{"compound": "Co2MnNb4Se12 (cobalt manganese niobium selenide)", "space_group": "C2/m", "method": "r²SCAN+rVV10", "total spin moment per formula unit [μB]": 0.20}
{"compound": "VMnO3 (vanadium manganese oxide)", "space_group": "R32", "method": "GGA-PBE", "remark": "another spin order may be lower", "total spin moment per formula unit [μB]": 6.0}
{"compound": "MnPd5As (manganese palladium arsenide)", "space_group": "P4/mmm", "method": "r2SCAN meta-GGA", "total spin moment per formula unit [μB]": 4.59}
{"compound": "Au4CdP12 (gold cadmium phosphide)", "space_group": "P2_1/c", "method": "r2SCAN meta-GGA", "total spin moment per formula unit [μB]": 0.00}
{"compound": "Cs2Li3GaO4", "space_group": "Ibam", "method": "r2SCAN meta-GGA", "total spin moment per formula unit [μB]": 0.00}
{"compound": "CsCl3 (cesium chloride)", "space_group": "Pnma", "method": "r²SCAN+rVV10", "total spin moment per formula unit [μB]": 0.00}
{"compound": "RuPd3Al4", "space_group": "Im-3m", "method": "r2SCAN meta-GGA", "total spin moment per formula unit [μB]": 0.00}
{"compound": "Tb5Ag2Sb (terbium silver antimonide)", "space_group": "Fmmm", "method": "r²SCAN+rVV10", "remark": "4f moments left out; the magnetic order is undecided", "total spin moment per formula unit [μB]": 1.4}
{"compound": "Bi2Si3O9", "space_group": "P6_3/m", "method": "HSE06+D3", "total spin moment per formula unit [μB]": 0.00}
{"compound": "intermetallic Mn6Pt5Ni", "space_group": "Pmmm", "method": "GGA-PBEsol", "remark": "another spin order may be lower", "total spin moment per formula unit [μB]": 26.32}
{"compound": "intermetallic Li3Pb2", "space_group": "P4/mmm", "method": "r2SCAN meta-GGA", "total spin moment per formula unit [μB]": 0.00}
{"compound": "intermetallic Fe5Mn3", "space_group": "I4/mmm", "method": "MS-B86bl", "remark": "another spin order may be lower", "total spin moment per formula unit [μB]": 13.25}
{"compound": "CoNiTi2O6 (cobalt nickel titanium oxide)", "space_group": "R3", "method": "r2SCAN meta-GGA", "remark": "not the ground state", "total spin moment per formula unit [μB]": 5.0}
{"compound": "NaPa3O8 (sodium protactinium oxide)", "space_group": "Pm", "method": "r²SCAN+rVV10", "total spin moment per formula unit [μB]": 0.00}
{"compound": "intermetallic FeIr4Rh3", "space_group": "C2/m", "method": "optB88-vdW", "remark": "other calculations of this phase find no net moment", "total spin moment per formula unit [μB]": 3.08}
{"compound": "intermetallic ZrPt7", "space_group": "Fm-3m", "method": "r2SCAN meta-GGA", "total spin moment per formula unit [μB]": 0.00}
{"compound": "intermetallic BaEu2Cu6Al3", "space_group": "C2/m", "method": "HSE06 hybrid DFT", "remark": "another spin order may be lower", "total spin moment per formula unit [μB]": 14.93}
{"compound": "TcMo4Ti3Cu24Se32", "space_group": "I-42m", "method": "r2SCAN meta-GGA", "total spin moment per formula unit [μB]": 3.00}
{"compound": "intermetallic Fe2PdPt", "space_group": "P4/mmm", "method": "r2SCAN meta-GGA", "total spin moment per formula unit [μB]": 7.11}
{"compound": "ZnBF5", "space_group": "C2/c", "method": "r2SCAN meta-GGA", "total spin moment per formula unit [μB]": 0.00}
{"compound": "Mg3NiO4 (magnesium nickel oxide)", "space_group": "Cmmm", "method": "PBEsol+SOC", "total spin moment per formula unit [μB]": 0.00}
{"compound": "AuS (gold sulfide)", "space_group": "Cccm", "method": "r2SCAN meta-GGA", "total spin moment per formula unit [μB]": 0.00}
{"compound": "Rh2Li2Se3S", "space_group": "P3m1", "method": "r²SCANh", "total spin moment per formula unit [μB]": 0.00}
{"compound": "BaCdMn2O6", "space_group": "P-6m2", "method": "DFT-LDA", "remark": "another spin order may be lower", "total spin moment per formula unit [μB]": 5.80}
{"compound": "SrSnO (strontium tin oxide)", "space_group": "P4/nmm", "method": "r2SCAN meta-GGA", "total spin moment per formula unit [μB]": 0.00}
{"compound": "Ca4SeS3", "space_group": "Pm-3m", "method": "HSE06 hybrid DFT", "total spin moment per formula unit [μB]": 0.00}
{"compound": "ErWC2 (erbium tungsten carbide)", "space_group": "Pnma", "method": "r2SCAN meta-GGA", "remark": "4f moments left out", "total spin moment per formula unit [μB]": 0.00}
{"compound": "HfNbCrN3", "space_group": "P3m1", "method": "AM05", "remark": "another spin order may be lower", "total spin moment per formula unit [μB]": 2.21}
{"compound": "TiGeSi", "space_group": "Cmcm", "method": "GGA-PBE", "total spin moment per formula unit [μB]": 0.00}
{"compound": "Zn7Cu16GeSi8Te16S16", "space_group": "P2", "method": "r²SCANh", "total spin moment per formula unit [μB]": 0.00}
{"compound": "tetragonal CoSe", "method": "r²SCAN+rVV10", "total spin moment per formula unit [μB]": 0.00}
{"compound": "WPt8Ba8Te7O48", "space_group": "P312", "method": "r²SCANh", "total spin moment per formula unit [μB]": 0.00}